DFT results

Task: estimate the r²SCAN+rVV10 result for Ba1 Hf1 Se3 (space group C2/c, monoclinic).
Answer: formation energy -1.9 eV per atom

Task: estimate the DFT (r2SCAN) result for Li3AmS3 (space group R-3).
Answer: electrons per atom (filled shells, Am 6d) 2.0, electrons per atom (filled shells, Am 5f) 6.4, band centre from the Fermi level (filled shells, Am 5f) -0.81 eV, electrons per atom (filled shells, S 3p) 4.9 and band centre from the Fermi level (filled shells, S 3p) -2.50 eV

Q: What does DFT (r2SCAN) give for Al1 Hf2 Pd4 Zn1 (space group P3̄m1, trigonal)?
A: The field gradient Vzz (Hf) is -16.8 ×10²¹ V/m², the field gradient's asymmetry (Hf) is 0.00, the quadrupole coupling size (Hf) is 1367 MHz, the highest NQR line (Hf) is 293 MHz, the field gradient Vzz (Zn) is 6.78 ×10²¹ V/m² and the field gradient's asymmetry (Zn) is 0.00.

Task: estimate the r²SCAN+rVV10 result for LiAlO2 (space group Pnma).
Answer: formation energy -3.0 eV per atom
As measured, LiAlO2 (phase not stated) has a formation enthalpy of -284.5 kcal/mol, or -3.084 eV/atom.

Task: estimate the r²SCAN+rVV10 result for the (110) facet of Ga2 Te5 (space group P4/mcc, tetragonal).
Answer: surface energy 0.2 J/m²

Q: What does DFT (r2SCAN) give for Li6Te2S (space group I4/mmm)?
A: The electrons per atom (filled shells, Te 5s) is 1.7, the band centre from the valence band top (filled shells, Te 5s) is -9.86 eV, the electrons per atom (filled shells, Te 5p) is 5.4, the band centre from the valence band top (filled shells, Te 5p) is -1.38 eV, the electrons per atom (filled shells, S 3p) is 5.4 and the band centre from the valence band top (filled shells, S 3p) is -1.93 eV.

Task: estimate the DFT (r2SCAN) result for Al1 Ga2 Sr2 (space group C2/m, monoclinic).
Answer: states at the Fermi level 0.47 per eV per atom

Task: estimate the hybrid DFT (HSE06) result for Pm(Ca) in Ca2 S4 Si1 (space group Pnma, orthorhombic) (site 4c at 0.23 0.25 0.48) (remark: further charges may be stable; 4f levels left out).
Answer: transition level above valence band (+1/0) 3.59 eV and transition level below conduction band (+1/0) 0.66 eV

Task: estimate the DFT (r2SCAN) result for C4 Mg1 Sc3 (space group Immm, orthorhombic).
Answer: absorption of a small sphere in water (400 to 700 nm) 23 μm²/μm³ and absorption of a small sphere in water (700 to 1350 nm) 8.7 μm²/μm³

Task: estimate the r²SCAN+rVV10 result for zinc blende GaN.
Answer: density 6.15 g/cm³, energy above competing phases 7 meV/atom and cohesive energy 4.62 eV/atom
As measured, it has a density of 6.02 g/cm³ (zinc blende, 300 K, X-ray density). As measured, GaN (P63mc) has a cohesive energy of 901 kJ/mol (heats of formation).

Task: estimate the r²SCAN+rVV10 result for Cs2 Ge2 Hg1 (space group C2/m, monoclinic).
Answer: volume 41 Å³ per atom

Q: What does DFT (r2SCAN) give for RbEr2Cu3Se5 (space group Cmcm) (remark: 4f levels left out)?
A: The energy above hull is 1 meV/atom and the density is 6.68 g/cm³.

Q: What does DFT (r2SCAN) give for Cu1 Ga2 Pt1 (space group P1̄, triclinic)?
A: The width of hyperbolic range is 0.00 eV and the mean interband ε2 from 800 to 2500 nm is 45.

Task: estimate the DFT (r2SCAN) result for RbSr2SbO5 (space group Immm).
Answer: mean Bader charge (Rb) 0.83 e, mean Bader charge (Sr) 1.59 e, mean Bader charge (Sb) 3.00 e and mean Bader charge (O) -1.40 e

Task: estimate the DFT (r2SCAN) result for C1 La2 N2 O4 Si1 (space group P1̄, triclinic).
Answer: mean Bader basin volume (La) 18.5 Å³, mean Bader basin volume (Si) 2.8 Å³, mean Bader basin volume (C) 6.6 Å³, mean Bader basin volume (O) 15.2 Å³ and mean Bader basin volume (N) 16.8 Å³

Q: What does LAK give for I6 Pb5 S2 (space group C2/m, monoclinic)?
A: The formation energy is -0.8 eV per atom.

Q: What does DFT (r2SCAN) give for Al1 H2 O10 P3 (space group P2₁/c, monoclinic)?
A: The elastic constant (C44) is 35.0 GPa, the elastic constant (C55) is 28.7 GPa, the elastic constant (C66) is 43.7 GPa, the elastic constant (C15) is -13.5 GPa, the elastic constant (C25) is 0.0 GPa and the elastic constant (C35) is -16.6 GPa.

Task: estimate the the study of a defect (r²SCAN, against HSE06's band edges) result for In(Cd) in Cd4 Cu2 Ga3 Li1 Se10 (space group C2, monoclinic).
Answer: defect's formation energy in mid-gap, under the growth that favours it -0.60 eV

Task: estimate the r²SCAN+rVV10 result for a BaAgSb (0001)/InAs (111)A stack, coincidence cell 2.
Answer: work of separation 0.924 J/m², shortest distance across 3.01 Å and interface dipole -2.71 eV

Q: What does PET-OMAD-S (machine-learned potential) give for Au6 In1 Sc8 Sn1 (space group C2/m, monoclinic)?
A: The volume is 20 Å³ per atom.

Task: estimate the DFT (r2SCAN) result for Ca2Pd4AuGa3 (space group P-4m2).
Answer: width of hyperbolic range 0.00 eV and mean interband ε2 from 800 to 2500 nm 42

Q: What does DFT (PBEsol) give for Si1 Ta1 Zr1 (space group I4/mmm, tetragonal)?
A: The bulk modulus is 166 GPa.

Task: estimate the r²SCAN with HSE06 band edges result for O on N's site in SrC2O2N2 (space group R3c) (site 18b at 0.04 0.13 0.38).
Answer: transition level above valence band (+1/-1) 3.91 eV and transition level below conduction band (+1/-1) 1.47 eV

Task: estimate the r²SCAN with HSE06 band edges result for v(O) in La2 O9 Se3 (space group Pnma, orthorhombic) (site 8d at 0.07 0.04 0.85, in the growth that favours it most) (remark: further charges may be stable).
Answer: formation energy with Fermi level in mid gap 0.76 eV